Simulation summary

Compound, Space group, Theory, Result
Cl₁₂GeRb₄Rh, "P4/mmm, tetragonal", r2SCAN+rVV10, formation energy relative to the convex hull 0.0 meV/atom; cohesive energy 3.23 eV atom⁻¹; density 3.32 g/cm^3
CeNaPo₂, "R3̄m, rhombohedral", r2SCAN+rVV10, average Bader volume per Na atom 10.5 Å³; average Bader volume per Ce atom 23.8 Å³; average Bader volume per Po atom 54.3 Å³